DFT results

## CaAgZnSn₂ (space group I4̄m2, No. 119)
r2SCAN results
energy above hull: 48 meV/atom
cohesive energy: 2.90 eV/atom
states at Fermi level: 0.20 per eV per atom
unenhanced Sommerfeld coefficient: 2.40 mJ/(mol K²)
density: 6.23 g/cm³
formation energy with spin-orbit coupling: -0.309 eV/atom

## La8Sn5Sb (space group I-4)
r2SCAN results
energy above hull: 2 meV/atom
cohesive energy: 4.59 eV/atom
states at Fermi level: 0.87 per eV per atom
unenhanced Sommerfeld coefficient: 28.7 mJ/(mol K²)
density: 6.40 g/cm³
formation energy with spin-orbit coupling: -1.002 eV/atom

## SrIr₄B₄ (space group P4₂/n, No. 86)
r2SCAN results
energy above hull: 0.0 meV/atom
cohesive energy: 6.65 eV/atom
states at Fermi level: 0.51 per eV per atom
unenhanced Sommerfeld coefficient: 10.89 mJ/(mol K²)
density: 12.75 g/cm³
formation energy with spin-orbit coupling: -0.513 eV/atom

## TaNi₂Ir (space group P4/mmm, No. 123)
r2SCAN results
energy above hull: 27 meV/atom
cohesive energy: 6.57 eV/atom
states at Fermi level: 0.21 per eV per atom
unenhanced Sommerfeld coefficient: 1.96 mJ/(mol K²)
density: 15.6 g/cm³
formation energy with spin-orbit coupling: -0.473 eV/atom

## Sc2TaIr9 (space group P4/mmm)
r2SCAN results
energy above hull: 9 meV/atom
cohesive energy: 7.37 eV/atom
states at Fermi level: 0.92 per eV per atom
unenhanced Sommerfeld coefficient: 25.9 mJ/(mol K²)
density: 18.5 g/cm³
formation energy with spin-orbit coupling: -0.690 eV/atom

## Sr₃Au₈Al₃ (space group C2/m, No. 12)
r2SCAN results
energy above hull: 33 meV/atom
cohesive energy: 3.80 eV/atom
states at Fermi level: 0.38 per eV per atom
unenhanced Sommerfeld coefficient: 12.6 mJ/(mol K²)
density: 10.5 g/cm³
formation energy with spin-orbit coupling: -0.700 eV/atom

## LaPd₂In (space group P6₃/mmc, No. 194)
r2SCAN results
energy above hull: 0.0 meV/atom
cohesive energy: 4.48 eV/atom
states at Fermi level: 0.49 per eV per atom
unenhanced Sommerfeld coefficient: 4.60 mJ/(mol K²)
density: 8.76 g/cm³

## SrCaCuAu (space group Amm2, No. 38)
r2SCAN results
energy above hull: 40 meV/atom
cohesive energy: 3.25 eV/atom
states at Fermi level: 0.59 per eV per atom
unenhanced Sommerfeld coefficient: 5.52 mJ/(mol K²)
density: 6.04 g/cm³
formation energy with spin-orbit coupling: -0.462 eV/atom

## La₆Zn₅Sn (space group Cmmm, No. 65)
r2SCAN results
energy above hull: 41 meV/atom
cohesive energy: 3.26 eV/atom
states at Fermi level: 1.12 per eV per atom
unenhanced Sommerfeld coefficient: 31.7 mJ/(mol K²)
density: 6.45 g/cm³
formation energy with spin-orbit coupling: -0.413 eV/atom

## Rb₂Fe₂US₄ (space group C2/m, No. 12)
r2SCAN results
energy above hull: 52 meV/atom
cohesive energy: 4.36 eV/atom
states at Fermi level: 0.22 per eV per atom
unenhanced Sommerfeld coefficient: 4.68 mJ/(mol K²)
density: 5.07 g/cm³
formation energy with spin-orbit coupling: -1.232 eV/atom

## PtAsO₄ (space group I4₁md, No. 109)
r2SCAN results
energy above hull: 152 meV/atom
cohesive energy: 4.12 eV/atom
states at Fermi level: 0.26 per eV per atom
unenhanced Sommerfeld coefficient: 3.60 mJ/(mol K²)
density: 8.55 g/cm³
formation energy with spin-orbit coupling: -0.810 eV/atom

## Ag₃Te₂Cl₂ (space group C2/m, No. 12)
r²SCAN+rVV10 results
energy above hull: 36 meV/atom
cohesive energy: 2.82 eV/atom
states at Fermi level: 0.31 per eV per atom
unenhanced Sommerfeld coefficient: 5.11 mJ/(mol K²)
density: 6.24 g/cm³
formation energy with spin-orbit coupling: -0.367 eV/atom

## SrAgGe₂ (space group P2₁/m, No. 11)
r2SCAN results
energy above hull: 41 meV/atom
cohesive energy: 3.52 eV/atom
states at Fermi level: 0.24 per eV per atom
unenhanced Sommerfeld coefficient: 2.24 mJ/(mol K²)
density: 6.12 g/cm³

## La₁₂GeSi₅ (space group Immm, No. 71)
r2SCAN results
energy above hull: 48 meV/atom
cohesive energy: 4.71 eV/atom
states at Fermi level: 0.73 per eV per atom
unenhanced Sommerfeld coefficient: 31.0 mJ/(mol K²)
density: 5.82 g/cm³

## Y₄Rh₃Bi₈ (space group P4̄m2, No. 115)
r²SCAN+rVV10 results
energy above hull: 76 meV/atom
cohesive energy: 4.32 eV/atom
states at Fermi level: 0.61 per eV per atom
unenhanced Sommerfeld coefficient: 21.4 mJ/(mol K²)
density: 10.01 g/cm³
formation energy with spin-orbit coupling: -0.613 eV/atom

## MoAl₁₂ (space group Im3̄, No. 204)
r2SCAN results
energy above hull: 15 meV/atom
cohesive energy: 3.86 eV/atom
states at Fermi level: 0.27 per eV per atom
unenhanced Sommerfeld coefficient: 8.2 mJ/(mol K²)
density: 3.26 g/cm³
lab value: density 3.28 g/cm³ (pycnometric)

## LaAg₄ (space group I4/mmm, No. 139)
r2SCAN results
energy above hull: 48 meV/atom
cohesive energy: 3.27 eV/atom
states at Fermi level: 0.40 per eV per atom
unenhanced Sommerfeld coefficient: 4.70 mJ/(mol K²)
density: 8.66 g/cm³

## Y₂Cu₄Ga₃Sn (space group P4̄m2, No. 115)
r2SCAN results
energy above hull: 44 meV/atom
cohesive energy: 4.01 eV/atom
states at Fermi level: 0.41 per eV per atom
unenhanced Sommerfeld coefficient: 9.7 mJ/(mol K²)
density: 7.17 g/cm³
formation energy with spin-orbit coupling: -0.449 eV/atom

## Sr₂Cu₅Zn₄ (space group Fmmm, No. 69)
r2SCAN results
energy above hull: 43 meV/atom
cohesive energy: 2.76 eV/atom
states at Fermi level: 0.38 per eV per atom
unenhanced Sommerfeld coefficient: 9.8 mJ/(mol K²)
density: 6.36 g/cm³

## Mg₈Rh₄B (space group Fd3̄m, No. 227)
r2SCAN results
energy above hull: 0.0 meV/atom
cohesive energy: 3.65 eV/atom
states at Fermi level: 0.41 per eV per atom
unenhanced Sommerfeld coefficient: 12.5 mJ/(mol K²)
density: 4.57 g/cm³

## VCoPd (space group C2/m, No. 12)
r2SCAN results
energy above hull: 45 meV/atom
cohesive energy: 4.66 eV/atom
states at Fermi level: 0.53 per eV per atom
unenhanced Sommerfeld coefficient: 3.75 mJ/(mol K²)
density: 9.28 g/cm³

## La2Ni2Ga (space group Immm)
r2SCAN results
energy above hull: 24 meV/atom
cohesive energy: 4.45 eV/atom
states at Fermi level: 0.70 per eV per atom
unenhanced Sommerfeld coefficient: 8.20 mJ/(mol K²)
density: 7.54 g/cm³

## Ta6Rh5Pt (space group Immm)
r2SCAN results
energy above hull: 14 meV/atom
cohesive energy: 7.26 eV/atom
states at Fermi level: 0.67 per eV per atom
unenhanced Sommerfeld coefficient: 19.0 mJ/(mol K²)
density: 15.84 g/cm³
formation energy with spin-orbit coupling: -0.548 eV/atom

## C₁₀H₈BrS₈ (space group C2/c, No. 15)
r²SCAN+rVV10 results
energy above hull: 196 meV/atom
cohesive energy: 4.42 eV/atom
states at Fermi level: 0.06 per eV per atom
unenhanced Sommerfeld coefficient: 4.0 mJ/(mol K²)
density: 2.06 g/cm³